{"compound": "CaGeIn", "space_group": "P63/mmc", "method": "GAM", "unit cell volume [Å³]": 153.8, "number of formula units Z": 2, "volume per atom [Å³]": 25.64}